DFT results

Task: estimate the derived from AMSET without the carriers' screening of phonons (r²SCAN's bands fitted to HSE06's, with spin-orbit coupling), and from the phonons' Boltzmann equation (r²SCAN+rVV10) result for AsIn3Se4Zn (P1).
Answer: maximum p-type thermoelectric figure of merit at 600 K (κ_L scaled from 300 K) 0.248

Task: estimate the derived from AMSET without the carriers' screening of phonons (r²SCAN's bands fitted to HSE06's, with spin-orbit coupling), and from the phonons' Boltzmann equation (r²SCAN) result for Zr2N2Se (P63/mmc).
Answer: maximum p-type thermoelectric figure of merit at 600 K (κ_L scaled from 300 K) 0.057